| crystal | symmetry | functional | result |
|---|---|---|---|
| F6 In1 Mg1 Mo1 | #163 | r²SCAN+U shifted to the HSE06 gap | static refractive index n(0) 1.63; ion-clamped dielectric constant 2.67; n(589 nm) 1.67; birefringence Δn at long wavelengths 0.027; birefringence value (Δn) at λ = 589 nm 0.036; Abbe number (νd) 22 |
| Cs1 O8 Pm1 Se2 | #147 | r²SCAN shifted to the HSE06 gap | static refractive index n(0) 1.61; ion-clamped dielectric constant 2.59; n(589 nm) 1.63; birefringence Δn at long wavelengths 0.025; birefringence value (Δn) at λ = 589 nm 0.026; Abbe number (νd) 54 |
| K2 O3 Pb1 | #193 | r²SCAN shifted to the HSE06 gap | static refractive index n(0) 2.01; ion-clamped dielectric constant 4.03; n(589 nm) 2.13; birefringence Δn at long wavelengths 0.056; birefringence value (Δn) at λ = 589 nm 0.066; optical absorption edge at 1 μm⁻¹ (direct transitions only) 2.73 eV |
| C9H9NO3S | P-1 | r²SCAN+rVV10 shifted to the HSE06 gap | static refractive index n(0) 1.78; ion-clamped dielectric constant 3.18; n(589 nm) 1.84; birefringence Δn at long wavelengths 0.336; birefringence value (Δn) at λ = 589 nm 0.409; Abbe number (νd) 16 |
| C2H4F2O6Pb2S2 | #15 | r²SCAN shifted to the HSE06 gap+SOC | static refractive index n(0) 1.81; ion-clamped dielectric constant 3.27; n(589 nm) 1.84; birefringence Δn at long wavelengths 0.018; birefringence value (Δn) at λ = 589 nm 0.018; Abbe number (νd) 38 |
| Mg30 Ni1 O32 V1 | #123 | r²SCAN+U shifted to the HSE06 gap | static refractive index n(0) 1.72; ion-clamped dielectric constant 2.97; n(589 nm) 1.74; birefringence Δn at long wavelengths 0.001; birefringence value (Δn) at λ = 589 nm 0.001; Abbe number (νd) 59 |
| Sn3O2F2 | Pnma | r²SCAN+rVV10 shifted to the HSE06 gap | static refractive index n(0) 2.08; ion-clamped dielectric constant 4.33; n(589 nm) 2.20; birefringence Δn at long wavelengths 0.146; birefringence value (Δn) at λ = 589 nm 0.210; Abbe number (νd) 11 |
| Ce2 Rb3 Se6 Tl1 | #12 | r²SCAN+rVV10 shifted to the HSE06 gap | static refractive index n(0) 2.55; ion-clamped dielectric constant 6.51; n(589 nm) 3.16; birefringence Δn at long wavelengths 0.357; birefringence value (Δn) at λ = 589 nm 0.646; optical absorption edge at 1 μm⁻¹ (direct transitions only) 1.36 eV |